compound; space group; theory; result
trigonal HgCaOSe; P3m1; MACE-MPA-0 (machine-learned potential); conventional cell volume (4 atoms) 97.52 Å³
CrAg4; P-1; PET-OMat-S (machine-learned potential); "conventional cell volume (5 atoms) 87.28 Å³; volume per atom 17.46 Å³"
TlBe2F5; C2/c; DFT-r2SCAN; "conventional cell volume (32 atoms) 457.0 Å³; volume per atom 14.28 Å³"
hexagonal FrScO2; P6_3/mmc; DFT-PBEsol; "conventional cell volume 131.9 Å³; number of atoms in the cell 8"
Cs2CoF6; Fm-3m; CHGNet 0.3.0 (machine-learned potential); "conventional cell volume 779.0 Å³; number of atoms in the cell 36; volume per atom 21.64 Å³"
tetragonal Na2ZnOTe; P4/mmm; DFT-r2SCAN; conventional cell volume (5 atoms) 89.82 Å³
tetragonal AgCu11Al4; P-4m2; PET-OMAD-S (machine-learned potential); conventional cell volume (Z = 1) 196.9 Å³
cubic TiVMoCo; F-43m; DFT-PBEsol; "conventional cell volume 211.4 Å³; number of atoms in the cell 16"
cubic Rb2NaGaF6; Fm-3m; DFT-r2SCAN; "conventional cell volume 588.4 Å³; number of formula units Z 4"
LuPdAu2; P4/mmm; DFT-r2SCAN; "conventional cell volume 73.24 Å³; number of formula units Z 1"
monoclinic KBaGdMo3O12; C2; r²SCAN+U; "conventional cell volume 1090 Å³; number of formula units Z 4; volume per atom 15.14 Å³"
BaSi2; P6/mmm; r²SCAN+rVV10; "conventional cell volume 74.61 Å³; number of atoms in the cell 3"